Computed values

- RbIrPb3 (P63/mmc): r2SCAN+rVV10 conventional cell volume (Z = 2) 295.7 Å³, volume per atom 29.57 Å³